DFT-r2SCAN run on Al1 Mo3 V4 [P4/mmm, no. 123] finished: N_3d(E_F) of V in states/(eV·V atom) = 0.57, N_4d(E_F) of Mo in states/(eV·Mo atom) = 0.37, N_3p(E_F) of Al in states/(eV·Al atom) = 0.24
DFT-r2SCAN run on Au2 Bi1 P2 [Cmcm, no. 63] finished: N_5d(E_F) of Au in states/(eV·Au atom) = 0.12, N_6s(E_F) of Bi in states/(eV·Bi atom) = 0.017, N_6p(E_F) of Bi in states/(eV·Bi atom) = 0.93, N_3p(E_F) of P in states/(eV·P atom) = 0.14
r2SCAN+U run on Cu1 Mn7 O48 P12 [P1, no. 1] finished: N_3d(E_F) of Cu in states/(eV·Cu atom) = 0.089, N_3d(E_F) of Mn in states/(eV·Mn atom) = 0.087, N_3p(E_F) of P in states/(eV·P atom) = 0.003, N_2p(E_F) of O in states/(eV·O atom) = 0.39
DFT-r2SCAN run on Na4Pd3IrO8 [C2/m] finished: N_4d(E_F) of Pd in states/(eV·Pd atom) = 0.051, N_5d(E_F) of Ir in states/(eV·Ir atom) = 0.52, N_2p(E_F) of O in states/(eV·O atom) = 0.049
DFT-r2SCAN run on (O2)Zn2F5 [Cmmm] finished: N_3d(E_F) of Zn in states/(eV·Zn atom) = 0.22, N_2p(E_F) of O in states/(eV·O atom) = 0.94, N_2p(E_F) of F in states/(eV·F atom) = 0.23
DFT-r2SCAN run on Fe2 Ir1 Rh6 [C2/m, no. 12] finished: N_3d(E_F) of Fe in states/(eV·Fe atom) = 0.62, N_4d(E_F) of Rh in states/(eV·Rh atom) = 1.10, N_5d(E_F) of Ir in states/(eV·Ir atom) = 0.89
DFT-r2SCAN run on NiCu [P-6m2] finished: N_3d(E_F) of Ni in states/(eV·Ni atom) = 0.86, N_3d(E_F) of Cu in states/(eV·Cu atom) = 0.11
DFT-r2SCAN run on Al8 Ir2 W1 [Immm, no. 71] finished: N_5d(E_F) of W in states/(eV·W atom) = 0.28, N_5d(E_F) of Ir in states/(eV·Ir atom) = 0.14, N_3p(E_F) of Al in states/(eV·Al atom) = 0.098
DFT-r2SCAN run on ScTaPt2 [Amm2] finished: N_3d(E_F) of Sc in states/(eV·Sc atom) = 0.58, N_5d(E_F) of Ta in states/(eV·Ta atom) = 0.98, N_5d(E_F) of Pt in states/(eV·Pt atom) = 0.19
DFT-r2SCAN run on Al3 Ca5 [I4/mcm, no. 140] finished: N_3d(E_F) of Ca in states/(eV·Ca atom) = 0.38, N_3p(E_F) of Al in states/(eV·Al atom) = 0.77
DFT-r2SCAN run on Hf2 In1 P1 [R3m, no. 160] finished: N_5d(E_F) of Hf in states/(eV·Hf atom) = 0.65, N_5s(E_F) of In in states/(eV·In atom) = 0.021, N_5p(E_F) of In in states/(eV·In atom) = 0.19, N_3p(E_F) of P in states/(eV·P atom) = 0.032
DFT-r2SCAN run on Ga2 La5 Ru1 [Pbam, no. 55] finished: N_5d(E_F) of La in states/(eV·La atom) = 0.84, N_4f(E_F) of La in states/(eV·La atom) = 0.083, N_4d(E_F) of Ru in states/(eV·Ru atom) = 0.27, N_4s(E_F) of Ga in states/(eV·Ga atom) = 0.011, N_4p(E_F) of Ga in states/(eV·Ga atom) = 0.65
DFT-r2SCAN run on Bi2 F11 Zr1 [Ibam, no. 72] finished: N_6s(E_F) of Bi in states/(eV·Bi atom) = 0.51, N_6p(E_F) of Bi in states/(eV·Bi atom) = 0.019, N_4d(E_F) of Zr in states/(eV·Zr atom) = 0.098, N_2p(E_F) of F in states/(eV·F atom) = 0.17
DFT-r2SCAN run on Ga2 Mg1 Rh2 Zn1 [P3̄m1, no. 164] finished: N_4d(E_F) of Rh in states/(eV·Rh atom) = 0.45, N_3d(E_F) of Zn in states/(eV·Zn atom) = 0.011, N_4s(E_F) of Ga in states/(eV·Ga atom) = 0.072, N_4p(E_F) of Ga in states/(eV·Ga atom) = 0.32
DFT-r2SCAN run on Fe5 Ga7 La1 [Imm2, no. 44] finished: N_5d(E_F) of La in states/(eV·La atom) = 0.42, N_4f(E_F) of La in states/(eV·La atom) = 0.080, N_3d(E_F) of Fe in states/(eV·Fe atom) = 0.76, N_4s(E_F) of Ga in states/(eV·Ga atom) = 0.033, N_4p(E_F) of Ga in states/(eV·Ga atom) = 0.18
DFT-r2SCAN run on Fe6 Sn1 Y12 [Im3̄, no. 204] finished: N_4d(E_F) of Y in states/(eV·Y atom) = 0.84, N_3d(E_F) of Fe in states/(eV·Fe atom) = 0.65, N_5s(E_F) of Sn in states/(eV·Sn atom) = 0.015, N_5p(E_F) of Sn in states/(eV·Sn atom) = 0.30
DFT-r2SCAN run on Co1 Hf3 Zr1 [Cmmm, no. 65] finished: N_5d(E_F) of Hf in states/(eV·Hf atom) = 0.83, N_4d(E_F) of Zr in states/(eV·Zr atom) = 1.23, N_3d(E_F) of Co in states/(eV·Co atom) = 0.51
DFT-r2SCAN run on Sc4CoPd2Ag [R-3m] finished: N_3d(E_F) of Sc in states/(eV·Sc atom) = 0.56, N_3d(E_F) of Co in states/(eV·Co atom) = 0.28, N_4d(E_F) of Pd in states/(eV·Pd atom) = 0.16, N_4d(E_F) of Ag in states/(eV·Ag atom) = 0.072
DFT-r2SCAN run on Eu1 Pb4 Pd2 Yb1 [Amm2, no. 38] finished: N_5d(E_F) of Eu in states/(eV·Eu atom) = 0.40, N_4f(E_F) of Eu in states/(eV·Eu atom) = 0.43, N_5d(E_F) of Yb in states/(eV·Yb atom) = 0.35, N_4f(E_F) of Yb in states/(eV·Yb atom) = 0.88, N_4d(E_F) of Pd in states/(eV·Pd atom) = 0.19, N_6s(E_F) of Pb in states/(eV·Pb atom) = 0.055
DFT-r2SCAN run on Cr4Ga2CN [P-3m1] finished: N_3d(E_F) of Cr in states/(eV·Cr atom) = 0.82, N_4s(E_F) of Ga in states/(eV·Ga atom) = 0.019, N_4p(E_F) of Ga in states/(eV·Ga atom) = 0.12, N_2p(E_F) of C in states/(eV·C atom) = 0.14, N_2p(E_F) of N in states/(eV·N atom) = 0.096
DFT-r2SCAN run on Dy2 Fe1 Ga8 [P4/mmm, no. 123] finished: N_5d(E_F) of Dy in states/(eV·Dy atom) = 0.34, N_3d(E_F) of Fe in states/(eV·Fe atom) = 0.88, N_4s(E_F) of Ga in states/(eV·Ga atom) = 0.060, N_4p(E_F) of Ga in states/(eV·Ga atom) = 0.17
DFT-r2SCAN run on Fe2PtO [C2] finished: N_3d(E_F) of Fe in states/(eV·Fe atom) = 0.35, N_5d(E_F) of Pt in states/(eV·Pt atom) = 0.19, N_2p(E_F) of O in states/(eV·O atom) = 0.063
DFT-r2SCAN run on Co1 Ga4 Ni2 Sc1 [R3̄m, no. 166] finished: N_3d(E_F) of Sc in states/(eV·Sc atom) = 0.70, N_3d(E_F) of Co in states/(eV·Co atom) = 0.44, N_3d(E_F) of Ni in states/(eV·Ni atom) = 0.34, N_4s(E_F) of Ga in states/(eV·Ga atom) = 0.020, N_4p(E_F) of Ga in states/(eV·Ga atom) = 0.23
DFT-r2SCAN run on In2 Ru1 [P4/mmm, no. 123] finished: N_4d(E_F) of Ru in states/(eV·Ru atom) = 0.76, N_5s(E_F) of In in states/(eV·In atom) = 0.015, N_5p(E_F) of In in states/(eV·In atom) = 0.21
DFT-r2SCAN run on Ca1 Ge2 Pt1 Rh1 [I4̄m2, no. 119] finished: N_3d(E_F) of Ca in states/(eV·Ca atom) = 0.30, N_4d(E_F) of Rh in states/(eV·Rh atom) = 0.81, N_5d(E_F) of Pt in states/(eV·Pt atom) = 0.44, N_4s(E_F) of Ge in states/(eV·Ge atom) = 0.026, N_4p(E_F) of Ge in states/(eV·Ge atom) = 0.37
DFT-r2SCAN run on Al12 Ga1 Mg16 [I4̄3m, no. 217] finished: N_4s(E_F) of Ga in states/(eV·Ga atom) = 0.089, N_4p(E_F) of Ga in states/(eV·Ga atom) = 0.46, N_3p(E_F) of Al in states/(eV·Al atom) = 0.29
DFT-r2SCAN run on Cr1 Ir4 Ti5 [P4/mmm, no. 123] finished: N_3d(E_F) of Ti in states/(eV·Ti atom) = 0.84, N_3d(E_F) of Cr in states/(eV·Cr atom) = 0.59, N_5d(E_F) of Ir in states/(eV·Ir atom) = 0.74
DFT-r2SCAN run on Al2 Ca1 Zn9 [I4₁/amd, no. 141] finished: N_3d(E_F) of Ca in states/(eV·Ca atom) = 0.39, N_3d(E_F) of Zn in states/(eV·Zn atom) = 0.009, N_3p(E_F) of Al in states/(eV·Al atom) = 0.26
DFT-r2SCAN run on Y2Ga3Sn [Pmm2] finished: N_4d(E_F) of Y in states/(eV·Y atom) = 0.61, N_4s(E_F) of Ga in states/(eV·Ga atom) = 0.016, N_4p(E_F) of Ga in states/(eV·Ga atom) = 0.13, N_5s(E_F) of Sn in states/(eV·Sn atom) = 0.011, N_5p(E_F) of Sn in states/(eV·Sn atom) = 0.11
DFT-r2SCAN run on Co3 La8 Rh1 [Cm, no. 8] finished: N_5d(E_F) of La in states/(eV·La atom) = 0.73, N_4f(E_F) of La in states/(eV·La atom) = 0.072, N_3d(E_F) of Co in states/(eV·Co atom) = 0.22, N_4d(E_F) of Rh in states/(eV·Rh atom) = 0.10
DFT-r2SCAN run on Cu4 K1 Sb2 [R3̄m, no. 166] finished: N_3d(E_F) of Cu in states/(eV·Cu atom) = 0.12, N_5s(E_F) of Sb in states/(eV·Sb atom) = 0.017, N_5p(E_F) of Sb in states/(eV·Sb atom) = 0.50
DFT-r2SCAN run on Ir1 Zn3 Zr6 [P2₁/m, no. 11] finished: N_4d(E_F) of Zr in states/(eV·Zr atom) = 0.94, N_5d(E_F) of Ir in states/(eV·Ir atom) = 0.33, N_3d(E_F) of Zn in states/(eV·Zn atom) = 0.015